Calculated properties

formula & symmetry & functional & result \\
\hline
alpha-Ti & P63/mmc & PET-OMAD-S (machine-learned potential) & unit cell volume 33.42 Å³; number of atoms in the cell 2 \\
AuBi₂Sb₂ & C2/m & r2SCAN+rVV10 & unit cell volume 279.5 Å³; number of formula units Z 2 \\
MgHg₃Te₄ & P4̄3m & MACE-MPA-0 (machine-learned potential) & unit cell volume 291.8 Å³; number of formula units Z 1 \\
LiSrSb & P4/nmm & hybrid DFT (HSE06) & unit cell volume (Z = 2) 166.2 Å³ \\
GaAl₂P₃ & C222₁ & PBEsol+D3(BJ) & unit cell volume 476.6 Å³; number of formula units Z 4 \\
CdMnIn₂Cl₆ & R3̄ & r2SCAN+U+rVV10 & unit cell volume (hexagonal axes, Z = 3) 771.3 Å³; volume per atom 25.71 Å³ \\
Cs₂K₂CdP₂ & R3̄m & mBEEF & unit cell volume (hexagonal axes, Z = 3) 878.9 Å³ \\
Rh₃Sn₄ & R3̄m & DFT (PBEsol) & unit cell volume (hexagonal axes) 415.4 Å³; number of formula units Z 3; volume per atom 19.78 Å³ \\
Pt₅AlSn & P4/mmm & DFT (PBEsol) & unit cell volume (7 atoms) 115.5 Å³ \\
VPd2Pt & P4/mmm & hybrid DFT (HSE06) & unit cell volume (Z = 1) 58.78 Å³; volume per atom 14.70 Å³ \\
In₃SbAs₂ & Cmc2₁ & BLYP+D3(BJ) & unit cell volume 747.3 Å³; number of atoms in the cell 24 \\
Ti₅Te₆ & C2/m & r2SCAN+D4 & unit cell volume (44 atoms) 1073 Å³ \\
LiScCuAl & F4̄3m & hybrid DFT (HSE06) & unit cell volume 243.9 Å³; number of atoms in the cell 16 \\
C11H14ClNO3S & P-1 & r2SCAN+rVV10 & unit cell volume (62 atoms) 600.8 Å³; volume per atom 9.690 Å³ \\
ScAl(BO₃)₂ & R3̄ & DFT (r2SCAN) & unit cell volume (hexagonal axes) 267.9 Å³; number of atoms in the cell 30; volume per atom 8.930 Å³ \\
WNiSi₂ & Cm & MACE-MPA-0 (machine-learned potential) & unit cell volume (Z = 2) 102.9 Å³ \\
chalcopyrite AgGaTe₂ & - & MACE-MPA-0 (machine-learned potential) & unit cell volume (Z = 4) 508.4 Å³ \\
CsSnBr₃ & P4/mbm & hybrid DFT (HSE06) & unit cell volume 397.6 Å³; number of formula units Z 2 \\
CaNb₂Pt₂ & Fmmm & hybrid DFT (HSE06) & unit cell volume 412.1 Å³; number of atoms in the cell 20; volume per atom 20.60 Å³ \\
MoMn₄SiB₂ & I4/mcm & DFT (r2SCAN) & unit cell volume (Z = 4) 363.2 Å³ \\
BaSrHfZrO₆ & Pmmm & DFT (PBEsol) & unit cell volume (10 atoms) 142.3 Å³ \\
Cs2ZnSn3Se8 & P212121 & r2SCAN+D4 & unit cell volume (Z = 4) 1856 Å³; volume per atom 33.14 Å³ \\
ScGaO₃ & P6₃/mmc & hybrid DFT (HSE06) & unit cell volume 109.8 Å³; number of formula units Z 2 \\
Mg6Ga2N & Fm-3m & PET-OMAD-S (machine-learned potential) & unit cell volume 633.6 Å³; number of atoms in the cell 36 \\
Zn₃P₂O₈ & P1̄ & r2SCAN+D4 & unit cell volume (Z = 1) 143.3 Å³ \\
Mg₂RhAu & Fm3̄m & DFT (r2SCAN) & unit cell volume (Z = 4) 252.9 Å³ \\
NiCu₄ & I4/m & AM05 & unit cell volume (Z = 2) 110.9 Å³ \\
Cu₂PdPt₂O₅ & Cccm & DFT (r2SCAN) & unit cell volume (40 atoms) 476.4 Å³ \\
FeSi-type ReSi & - & PET-OMATPES (a learned potential that was trained on r2SCAN), at its own relaxed structure and not DFT's & unit cell volume (Z = 4) 108.9 Å³ \\
C40 TaSi2 & P6222 & r2SCAN+rVV10 & unit cell volume (Z = 3) 129.3 Å³ \\
ScAuSn & P6̄2m & optPBE-vdW & unit cell volume (Z = 3) 196.0 Å³; volume per atom 21.78 Å³ \\
Zr5Bi3S & P63/mcm & DFT (r2SCAN) & unit cell volume 398.3 Å³; number of atoms in the cell 18 \\